Computed values

## tetragonal La₂OsAgC (space group P4/mmm)
r2SCAN meta-GGA results
shortest Os–C distance: 1.95 angstrom
shortest La–C distance: 2.68 angstrom
shortest La–Ag distance: 3.32 angstrom

## rhombohedral GaRuF₆ (space group R-3)
r2SCAN meta-GGA results
shortest Ga–F distance: 1.89 angstrom
shortest Ru–F distance: 2.00 angstrom

## hexagonal VMnIr₆ (space group P-6m2)
r2SCAN meta-GGA results
shortest Mn–Ir distance: 2.66 angstrom
shortest V–Ir distance: 2.67 angstrom

## orthorhombic ZrNi₂Cu (space group Pmmn)
r2SCAN meta-GGA results
shortest Ni–Cu distance: 2.48 angstrom
shortest Zr–Ni distance: 2.64 angstrom

## BiInSe2 (space group R3m)
r2SCAN+rVV10 results
shortest Bi–Se distance: 2.89 angstrom
shortest In–Se distance: 3.03 angstrom

## monoclinic InCrS₃ (space group P2₁/m)
r2SCAN+rVV10 results
shortest Cr–S distance: 2.40 angstrom
shortest In–S distance: 2.44 angstrom

## tetragonal Ca₂LaGeN (space group P4/mmm)
r2SCAN meta-GGA results
shortest Ca–N distance: 2.40 angstrom
shortest La–N distance: 2.51 angstrom
shortest La–Ge distance: 3.40 angstrom

## rhombohedral EuNpP₂ (space group R-3m)
r2SCAN meta-GGA results
shortest Np–P distance: 2.85 angstrom
shortest Eu–P distance: 2.99 angstrom

## hexagonal Cu₆GeWSe₈ (space group P6₃mc)
r2SCAN meta-GGA results
shortest Cu–Se distance: 2.40 angstrom
shortest Ge–Se distance: 2.40 angstrom
shortest W–Se distance: 2.40 angstrom

## monoclinic MnPdBr₆ (space group C2/m)
r2SCAN+U+rVV10 results
shortest Pd–Br distance: 2.49 angstrom
shortest Mn–Br distance: 2.63 angstrom

## orthorhombic Cs₂ZrSe₃ (space group Cmcm)
r2SCAN+rVV10 results
shortest Zr–Se distance: 2.48 angstrom
shortest Cs–Se distance: 3.59 angstrom

## tetragonal V₅MoAl₂ (space group I4/mmm)
r2SCAN meta-GGA results
shortest V–Mo distance: 2.60 angstrom
minimum V–V interatomic distance: 2.60 angstrom
shortest V–Al distance: 2.70 angstrom